Computed values

MgZrO3 (space group R3c) | first-order quasi-harmonic phonons in HSE06 (with r²SCAN's k-mesh correction) | HSE06 volume at room temperature including vibrational effects 11.58 Å3/atom | HSE06 share of the thermal expansion from γ > 0 modes offset by γ < 0 modes at room temperature 0.00 %
Hf5In3 intermetallic (space group P4/mmm, no. 123) | DFT-r2SCAN | number of interstitial electrons per formula unit 0.36
half-Heusler PbAuDy, free holes | DFT-HSE06 | thermopower at 600 K for a doping level of 1e+18 cm⁻³ -22 uV/K | thermopower at 600 K for a doping level of 1e+19 cm⁻³ 10 uV/K | thermopower at 600 K for a doping level of 1e+20 cm⁻³ 140 uV/K | thermopower at 600 K for a doping level of 1e+21 cm⁻³ 49 uV/K
Sr2AuP (space group P21/m) | r²SCAN+rVV10 | minimum gold–phosphorus bond distance d_min 3.11 Å | minimum strontium–phosphorus bond distance d_min 3.13 Å
TaCoNiZn intermetallic (space group F-43m, no. 216) | DFT-r2SCAN | imaginary part of the interband dielectric function at 3 eV 18 | imaginary part of the interband dielectric function at 5 eV 9.8
UMn4Al8 intermetallic (space group I4/mmm, no. 139) | DFT-r2SCAN | bulk modulus 101 GPa
Ti3Co2Cu intermetallic, (110)-cut slab, with a thickness of about 8 Å | DFT (LDA) | DOS within ~0.2 eV of EF 1.112 states/eV per atom | maximum site-projected spin moment 0.009 Bohr magnetons
LuTe3 (space group Cmcm) | r²SCAN with spin–orbit coupling (remark: The undoped crystal's own electrons and holes change the coefficient by 10 μV/K or more up to 10²⁰ per cm³ at 300 K, up to 10²¹ at 600 K and up to 10²¹ at 900 K, and the second set's often at heavier doping and lower temperature too. Those values, of which some even have their sign reversed, hang on the overlap, and on giving electrons and holes the same relaxation time. r2SCAN can close a real gap) | undoped conductivity σ along lattice vector a divided by scattering time τ at room temperature 1000 ×10¹⁸ per Ω m s | undoped conductivity σ along lattice vector a divided by scattering time τ at 600 K 1000 ×10¹⁸ per Ω m s | undoped conductivity σ along lattice vector a divided by scattering time τ at 900 K 1000 ×10¹⁸ per Ω m s | intrinsic electrical conductivity in the b direction divided by the relaxation time at room temperature 4.1 ×10¹⁸ per Ω m s | intrinsic electrical conductivity in the b direction divided by the relaxation time at 600 K 4.3 ×10¹⁸ per Ω m s | intrinsic electrical conductivity in the b direction divided by the relaxation time at 900 K 4.5 ×10¹⁸ per Ω m s
CrRbP2Se7 (space group C2, no. 5) | r²SCAN+rVV10 | Néel point 12 K | T_ord (mean field) 20 K | paramagnetic Curie–Weiss temperature -25 K | width of the magnon spectrum 5.1 meV | maximum magnon propagation speed 3.0 km/s
potassium zinc fluoride (100) [Pm-3m] with a lanthanum fluorosulfide (001) [P4/nmm] overlayer | r²SCAN+rVV10 with HSE06 band edges | valence-band edge of LaSF above that of KZnF3 1.87 eV | conduction-band edge of LaSF above that of KZnF3 -2.15 eV
glassy (HfO2)0.9(BaO)0.1 | r²SCAN+rVV10 (remark: a learned potential made the glass) | mass density 8.84 g/cc
Sr4CoAg3 (space group R-3m) | DFT-r2SCAN (remark: not the ground state) | formation energy -0.02 eV per atom
Ti7Nb8C16Bi (space group P-1, no. 2) | DFT-r2SCAN | bulk modulus 263 GPa
iron selenide Fe3Se4 (space group C2/m, no. 12) | DFT-r2SCAN | σ_abs/V for a small spherical nanoparticle in water at λ = 400–700 nm 20 μm²/μm³ | σ_abs/V for a small spherical nanoparticle in water at λ = 700–1350 nm 6.4 μm²/μm³
AlGaN2 (0001) covered by Ag3Sn | r²SCAN with HSE06 band edges (remark: this method failed its lab check) | Schottky barrier Φn 1.56 eV | Schottky barrier Φp 2.62 eV
Zn3CdSSe3 (space group Cm, no. 8) | DFT-HSE06 | lowest Γ-point phonon frequency excluding acoustic modes (imaginary reported as negative) 46.21 cm-1
Sc4Zn2GaAl intermetallic (space group R-3m, no. 166) | DFT-r2SCAN | unscreened Drude plasma energy 2.88 eV | minimum principal-axis bare plasma energy ħω_p,min 2.75 eV | lowest plasmon energy 13.90 eV | quasi-static Q_LSPR (−ε1/ε2) at 633 nm 0.01 | solar energy absorption of an opaque layer 47 % | daylight transmission at 10 nm thickness 22 %
niobium manganese arsenide NbMnAs (space group Pnma, no. 62) | DFT-r2SCAN | number of electrons in occupied 4p states per As atom 3.7 | centre of gravity of the occupied As 4p states with respect to the Fermi energy -5.20 eV
radium germanide Ra2Ge (space group Pnma, no. 62) | DFT-r2SCAN | minimum radium–germanium bond distance d_min 3.45 Å
SrMg2Au2Sn2 intermetallic (space group R-3m, no. 166) | DFT-r2SCAN | elastic constant C11 131 GPa | elastic constant C12 42.0 GPa | elastic constant C13 24.9 GPa | elastic constant C33 77.4 GPa | elastic constant C44 19.8 GPa | elastic constant C14 18.6 GPa
strontium aluminum oxide Sr2AlO4 (space group I4/mmm, no. 139) | HSE12s | lowest Γ-point phonon frequency excluding acoustic modes (imaginary reported as negative) 129.9 cm-1
ZnSbAsO6 (space group P-31c) | DFT-r2SCAN | band gap pressure coefficient 42.3 meV/GPa | theoretical slope of Eg versus the natural logarithm of volume -6.08 eV | theoretical dE_g^dir/d ln V -6.28 eV | bulk modulus B 144 GPa
AgAl (space group P21/m) | SCAN+rVV10 | DOS within ~0.4 eV of EF 0.223 states/eV per atom
ordered W0.5Mo0.5S2 (space group Cmm2, no. 35), conduction-band electrons | HSE06 with spin–orbit coupling | peak thermoelectric power factor per relaxation time at room temperature 22 ×10¹⁰ W/(m K² s) | peak thermoelectric power factor per relaxation time at 600 K 56 ×10¹⁰ W/(m K² s) | peak thermoelectric power factor per relaxation time at 900 K 90 ×10¹⁰ W/(m K² s)
Y2CrFeIn intermetallic (space group Pmmm, no. 47), superlattice period 1 + 1 | DFT-PBEsol | formation energy -0.09 eV per atom
Sc2HfRu3 (space group P4/mmm) | DFT-r2SCAN | ρλ along the worst axis 9.32 ×10⁻¹⁶ Ω m²
HfCaSi2O7 (space group C2, no. 5) | DFT-r2SCAN | elastic constant C11 280 GPa | elastic constant C12 91.6 GPa | elastic constant C13 111 GPa | elastic constant C22 215 GPa | elastic constant C23 128 GPa | elastic constant C33 235 GPa
ReRu3 (space group P63/mmc) | DFT-r2SCAN | ρ 14.77 g/cc | ΔE vs. competing phases -29 meV atom⁻¹ | cohesive energy of the solid 6.70 eV per atom | DOS at the Fermi level 0.64 per eV per atom
Ti3Si2 (space group P4/mbm) | DFT-r2SCAN | ħω_p 3.49 eV | vF,rms 3.10 ×10⁵ m/s | ρλ 12.9 ×10⁻¹⁶ Ω m² | ħω_p,min 2.99 eV | maximum plasma energy ħω_p 4.31 eV | resistivity–mean free path product along the best axis 8.29 ×10⁻¹⁶ Ω m²
amorphous SiO2/HfO2 gate stack with 75% Cs–25% Y oxide dipole layer | DFT-r2SCAN (remark: a learned potential made the glass) | added thickness 3.54 Å | excess energy per cation over the crystalline oxide -1.32 eV
calcium nickel iridium silicide Ca2Ni3IrSi4 (space group P-4m2, no. 115) | DFT-r2SCAN | electric field gradient Vzz at Ca 0.86 ×10²¹ V/m² | asymmetry parameter of the electric field gradient at Ca 0.27 | Ca quadrupolar coupling constant CQ (absolute value) 0.845 MHz | highest-frequency Ca NQR line 0.180 MHz
V3Mn6AlGa2 intermetallic (space group Immm, no. 71) | SevenNet-0 (machine-learned potential) | volume 12.3 Å3/atom